First-principles data

Task: estimate the r2SCAN result for tetragonal LaRuPtGa2 (space group P4/nmm, no. 129).
Answer: modulus of the ruthenium nuclear quadrupole coupling e²Qq/h 179 MHz and highest Ru NQR frequency 53.6 MHz

Q: What does r2SCAN give for rhombohedral Sr4HfO6 (space group R-3c, no. 167)?
A: The modulus of the oxygen nuclear quadrupole coupling e²Qq/h is 0.691 MHz and the highest O NQR frequency is 0.184 MHz.

Q: What does r2SCAN+U give for trigonal KZnPuBr6 (space group P-31c, no. 163)?
A: The modulus of the zinc nuclear quadrupole coupling e²Qq/h is 1.02 MHz, the highest Zn NQR frequency is 0.293 MHz, the electric field gradient (EFG) Vzz at bromine nuclei is -13.9 ×10²¹ V/m², the η of the EFG at Br is 0.72, the modulus of the bromine nuclear quadrupole coupling e²Qq/h is 103 MHz and the highest Br NQR frequency is 56.0 MHz.

Q: What does r2SCAN+rVV10 give for triclinic C11H11NO3S (space group P-1, no. 2)?
A: The modulus of the sulfur nuclear quadrupole coupling e²Qq/h is 30.8 MHz and the highest S NQR frequency is 17.5 MHz.

Task: estimate the r2SCAN result for NbCuSi (space group P4/nmm).
Answer: modulus of the copper nuclear quadrupole coupling e²Qq/h 1.79 MHz, highest Cu NQR frequency 0.895 MHz, electric field gradient (EFG) Vzz at silicon nuclei 0.32 ×10²¹ V/m² and η of the EFG at Si 0.00

Task: estimate the r2SCAN+rVV10 result for hexagonal KZnP (space group P-6m2, no. 187).
Answer: modulus of the zinc nuclear quadrupole coupling e²Qq/h 42.6 MHz, highest Zn NQR frequency 12.8 MHz, electric field gradient (EFG) Vzz at phosphorus nuclei -1.44 ×10²¹ V/m² and η of the EFG at P 0.00

Task: estimate the r2SCAN+rVV10 result for rhombohedral barium arsenide (space group R-3c, no. 167).
Answer: modulus of the arsenic nuclear quadrupole coupling e²Qq/h 13.7 MHz and highest As NQR frequency 6.83 MHz

Q: What does r2SCAN give for Nb2CrMn (space group P4/mmm)?
A: The modulus of the chromium nuclear quadrupole coupling e²Qq/h is 4.16 MHz, the highest Cr NQR frequency is 2.08 MHz, the electric field gradient (EFG) Vzz at manganese nuclei is -1.09 ×10²¹ V/m², the η of the EFG at Mn is 0.00, the modulus of the manganese nuclear quadrupole coupling e²Qq/h is 8.66 MHz and the highest Mn NQR frequency is 2.60 MHz.

Q: What does r2SCAN+rVV10 give for rhombohedral CsCuCl2 (space group R-3m, no. 166)?
A: The modulus of the copper nuclear quadrupole coupling e²Qq/h is 46.9 MHz, the highest Cu NQR frequency is 23.5 MHz, the electric field gradient (EFG) Vzz at chlorine nuclei is 10.1 ×10²¹ V/m², the η of the EFG at Cl is 0.00, the modulus of the chlorine nuclear quadrupole coupling e²Qq/h is 20.0 MHz and the highest Cl NQR frequency is 9.99 MHz.

Q: What does r2SCAN give for trigonal KNaCeF6 (space group P-3, no. 147)?
A: The modulus of the sodium nuclear quadrupole coupling e²Qq/h is 4.16 MHz, the highest Na NQR frequency is 2.08 MHz, the electric field gradient (EFG) Vzz at cerium nuclei is -10.0 ×10²¹ V/m² and the η of the EFG at Ce is 0.00.

Task: estimate the r2SCAN+rVV10 result for monoclinic Rb(NH3)2Se (space group C2/c, no. 15).
Answer: modulus of the nitrogen nuclear quadrupole coupling e²Qq/h 3.71 MHz, highest N NQR frequency 2.91 MHz, electric field gradient (EFG) Vzz at selenium nuclei 53.9 ×10²¹ V/m² and η of the EFG at Se 0.28

Q: What does r2SCAN give for orthorhombic K2LiTiP2 (space group Ibam, no. 72)?
A: The modulus of the lithium nuclear quadrupole coupling e²Qq/h is 0.120 MHz, the highest Li NQR frequency is 0.068 MHz, the electric field gradient (EFG) Vzz at titanium nuclei is -4.41 ×10²¹ V/m², the η of the EFG at Ti is 0.73, the modulus of the titanium nuclear quadrupole coupling e²Qq/h is 26.3 MHz and the highest Ti NQR frequency is 5.32 MHz.